Calculated properties

MgCr2O4 (magnesium chromite) (I4_1/amd) / PBEsol / unit cell volume: 284.7 Å³ / number of formula units Z: 4
NpNbO4 (C2/c) / r²SCAN / volume of the conventional unit cell (24 atoms): 319.4 Å³
LuY2O4Cl (P4/mmm) / SevenNet-0 (machine-learned potential) / volume of the unit cell: 133.5 Å³ / number of formula units Z: 1
Ba2 Bi1 In1 (Amm2) / PET-OMAD-S (machine-learned potential) / cell volume (8 atoms): 317.2 Å³
Mg16 Sn1 Te18 (P3) / r2SCAN+rVV10 / volume of the conventional unit cell: 1186 Å³ / number of atoms in the cell: 35
FePdSi4 (R-3m) / PBEsol / unit cell volume (hexagonal axes): 253.2 Å³ / number of atoms in the cell: 18 / volume per atom: 14.06 Å³
Al2B3N5 (R3m) / PET-OMat-S (machine-learned potential) / unit cell volume (hexagonal axes): 233.6 Å³ / number of atoms in the cell: 30
NaI (sodium iodide) (P6_3mc) / PBE / cell volume: 183.2 Å³ / number of formula units Z: 2
WC-type zirconium monotelluride / MACE-MPA-0 (machine-learned potential) / conventional cell volume: 46.88 Å³ / number of formula units Z: 1
Fe1 O4 V2 (I4_1/amd) / r²SCAN / cell volume V: 294.3 Å³ / number of formula units Z: 4 / volume per atom: 10.51 Å³
Y2Pd5Ga4 (Fmmm) / r²SCAN / unit-cell volume (Z = 4): 808.7 Å³
Al2 Ta1 (P6_222) / PBEsol / cell volume V: 148.3 Å³ / number of atoms in the cell: 9
C5 Ti2 W1 Zr2 (R-3m) / HSE06 / cell volume V (hexagonal axes, Z = 6): 667.0 Å³
Sr2IrPtO6 (P-3m1) / MACE-MPA-0 (machine-learned potential) / volume of the conventional unit cell: 145.9 Å³ / number of formula units Z: 1 / volume per atom: 14.59 Å³
double hexagonal close-packed lanthanum / AM05 / cell volume V: 140.6 Å³ / number of atoms in the cell: 4
Hf1 Nb1 Ta1 (Imma) / MS1 / unit-cell volume: 233.1 Å³ / number of atoms in the cell: 12 / volume per atom: 19.42 Å³
Ga2O3 (gallium oxide) (Pmn2_1) / r²SCAN / unit-cell volume: 110.2 Å³ / number of atoms in the cell: 10 / volume per atom: 11.02 Å³
Ga1 Zr2 (I4/mcm) / r2SCAN+rVV10 / cell volume V (12 atoms): 242.0 Å³ / volume per atom: 20.17 Å³
Mo1 Te1 (P6_3/m) / r2SCAN+rVV10 / conventional cell volume: 326.2 Å³ / number of formula units Z: 6
Rb2PdBr2Cl2 (Cmmm) / r2SCAN+rVV10 / cell volume (14 atoms): 464.7 Å³
Ti4Al2CN (P-3m1) / PET-OMat-S (machine-learned potential) / cell volume V (8 atoms): 109.2 Å³
dimorphite (tetraarsenic trisulfide) (Pnma) / r2SCAN+rVV10 / cell volume: 741.4 Å³ / number of atoms in the cell: 28
In4NPAs2 (P1) / PET-MAD-S 1.6 (machine-learned potential) / volume of the conventional unit cell: 192.6 Å³ / number of formula units Z: 1
C1 K1 O2 (Pbam) / PET-OMat-S (machine-learned potential) / unit cell volume (16 atoms): 241.0 Å³